According to DFT-PBEsol, Ba2CaNbS6 (space group C2/m) has a cell volume V (Z = 2) of 493.8 Å³.

According to DFT (r2SCAN), LiTaRuSi (space group F-43m) has a unit-cell volume (Z = 4) of 216.9 Å³.

At the r²SCAN+SOC level, Y3CuZn2 (space group P-3m1) shows a conventional cell volume (6 atoms) of 132.2 Å³.

At the PET-OMat-S (machine-learned potential) level, V6GeSi (space group Pm-3) shows a volume of the unit cell of 106.2 Å³ and a number of formula units Z of 1.

According to PBE+D3(BJ), CuHgCl4 (space group P-4m2) has a cell volume V of 153.0 Å³, a number of formula units Z of 1 and a volume per atom of 25.51 Å³.

According to PET-OMat-S (machine-learned potential), Be2AsN3 (space group Cmc21) has a unit cell volume of 211.5 Å³ and a number of atoms in the cell of 24.

At the DFT (r2SCAN) level, Y2OsGa3 (space group Cm) shows a volume of the unit cell of 238.4 Å³ and a number of formula units Z of 2.

According to DFT (r2SCAN), Ni4Mg2In5Sn (space group P-42m) has a conventional cell volume of 231.7 Å³ and a number of formula units Z of 1.

At the DFT (r2SCAN) level, Sc2RhO5 (space group P2/c) shows a cell volume V (32 atoms) of 372.2 Å³ and a volume per atom of 11.63 Å³.

According to MACE-MPA-0 (machine-learned potential), La3Bi2Te (space group P-3m1) has a cell volume of 217.2 Å³ and a number of formula units Z of 1.

According to DFT (r2SCAN), Zr6RuSb2 (space group P-6) has a volume of the unit cell (Z = 1) of 198.9 Å³.

According to DFT (LDA), Ti6Ge5 (space group Ibam) has a unit cell volume of 662.6 Å³ and a number of atoms in the cell of 44.

According to rev-vdW-DF2, PdAgO2 (space group Pmmm) has a cell volume of 54.90 Å³ and a number of atoms in the cell of 4.

According to DFT (r2SCAN), TiRuO4 (space group P21/c) has a conventional cell volume of 252.0 Å³, a number of formula units Z of 4 and a volume per atom of 10.50 Å³.

At the DFT (r2SCAN) level, CsK6Lu7Hf5O24 (space group C2/m) shows a unit cell volume of 1494 Å³, a number of atoms in the cell of 86 and a volume per atom of 17.37 Å³.

According to DFT (r2SCAN), ZnPdTeO6 (space group P-31c) has a volume of the conventional unit cell (18 atoms) of 200.9 Å³.